crystal; symmetry; system; method; four-phonon scattering rate normalized to the total rate for heat-carrying phonons at room temperature (BTE at the HSE06 level) [%]; Λ at κ_cum/κL = 0.5 (HSE06 phonon BTE, 300 K) [nm]
alpha-LFP; -; temperature: 300; HSE06; 15.0; 9.0
CrF2; Pbca; temperature: 300; HSE06; 18.1; 6.7